[DFT (r2SCAN)] beta-magnesium molybdate, window: 50 142: ν of the strongest IR band within 50–142 cm⁻¹ = 127 cm-1, IR intensity of the strongest mode between 50 and 142 cm⁻¹ = 4 km/mol per formula unit, ΣI_IR/V (50–142 cm⁻¹) = 0.06 km/mol per Å³, strength of the most intense infrared absorption line from 50 to 142 cm⁻¹, normalised to the whole-spectrum total = 0.00 %, frequency of the highest optical mode at q = 0 neglecting LO–TO splitting = 990 cm-1